Simulation summary

formula, space group, case, method, remark, result
orthorhombic PdCuSbS3, No. 19, "N dopant on a S site, Wyck. 4a, frac. coords. 0.22 0.13 0.91, most defect-favoring growth limit", r2SCAN with HSE06 band edges, -, formation energy with Fermi level at valence band top (charge +1) 3.57 eV; formation energy with Fermi level at valence band top (charge 0) 3.48 eV; formation energy with Fermi level at valence band top (charge -1) 3.50 eV
tetragonal Ga2TeSe2, No. 109, "N dopant on a Te site, optimal growth conditions for forming the defect", r2SCAN+rVV10 with HSE06 band edges, -, formation energy with Fermi level at valence band top (charge +1) 4.57 eV; formation energy with Fermi level at valence band top (charge 0) 3.68 eV; formation energy with Fermi level at valence band top (charge -1) 4.51 eV
α-V2Mg2O7, No. 14, "Co dopant on a Mg site, 4e (0.15, 0.12, 0.46), under optimal growth conditions for forming this defect", r2SCAN with HSE06 band edges, -, formation energy with Fermi level at valence band top (charge +2) -2.83 eV; formation energy with Fermi level at valence band top (charge +1) -2.15 eV; formation energy with Fermi level at valence band top (charge 0) -0.02 eV; formation energy with Fermi level at valence band top (charge -1) 3.99 eV
orthorhombic CaB4S7, No. 31, "F dopant on a S site, 4b position, fractional coordinates 0.12, 0.33, 0.47, optimal growth conditions for forming the defect", r2SCAN with HSE06 band edges, -, formation energy with Fermi level at valence band top (charge +1) -0.42 eV; formation energy with Fermi level at valence band top (charge 0) 2.37 eV; formation energy with Fermi level at valence band top (charge -1) 5.38 eV
tetragonal HgP2, No. 96, "Ge dopant on a P site, 8b position, fractional coordinates 0.19, 0.71, 0.43, optimal growth conditions for forming the defect", r2SCAN with HSE06 band edges, -, formation energy with Fermi level at valence band top (charge 0) 1.03 eV; formation energy with Fermi level at valence band top (charge -1) 1.47 eV
PtS2, R-3m, "N on S's site, in the growth that favours it most", r2SCAN+rVV10 with HSE06 band edges, -, formation energy with Fermi level at valence band top (charge +1) 3.74 eV; formation energy with Fermi level at valence band top (charge 0) 3.72 eV; formation energy with Fermi level at valence band top (charge -1) 5.10 eV
rhombohedral VAg3Se3S, No. 160, "vanadium monovacancy, optimal growth conditions for forming the defect", r2SCAN+rVV10 with HSE06 band edges, -, formation energy with Fermi level at valence band top (charge +1) 1.57 eV; formation energy with Fermi level at valence band top (charge 0) 2.17 eV; formation energy with Fermi level at valence band top (charge -1) 2.46 eV; formation energy with Fermi level at valence band top (charge -2) 3.52 eV; formation energy with Fermi level at valence band top (charge -4) 5.75 eV; formation energy with Fermi level at valence band top (charge -5) 7.45 eV
monoclinic Zn2Si2SbAs3, No. 5, "H in an interstitial position, optimal growth conditions for forming the defect", r2SCAN with HSE06 band edges, -, formation energy with Fermi level at valence band top (charge +1) 1.17 eV; formation energy with Fermi level at valence band top (charge -1) 2.34 eV
tetragonal BeHg4Se5, No. 82, "Al dopant on a Be site, optimal growth conditions for forming the defect", r2SCAN+rVV10 with HSE06 band edges, "Its formation energy is below zero at every Fermi level, so either the crystal takes up this defect in bulk, or a competing phase that would limit it isn't listed", formation energy with Fermi level at valence band top (charge +1) -0.87 eV; formation energy with Fermi level at valence band top (charge 0) -0.26 eV
monoclinic Sr3P14, No. 14, "Ge dopant on a P site, 4e (0.38, 0.71, 0.73), under optimal growth conditions for forming this defect", r2SCAN with HSE06 band edges, -, formation energy with Fermi level at valence band top (charge +1) 0.24 eV; formation energy with Fermi level at valence band top (charge -1) 1.94 eV
orthorhombic GaBaF5, No. 19, "Mg dopant on a Ga site, optimal growth conditions for forming the defect", r2SCAN with HSE06 band edges, further charges may be stable, formation energy with Fermi level at valence band top (charge -1) 3.29 eV
ν-SmBO3, -, "Mg dopant on a Sm site, 2i site, fractional coordinates 0.06, 0.35, 0.27, growth regime where this defect forms most readily", r2SCAN with HSE06 band edges, further charges may be stable, formation energy with Fermi level at valence band top (charge 0) 1.95 eV; formation energy with Fermi level at valence band top (charge -1) 3.56 eV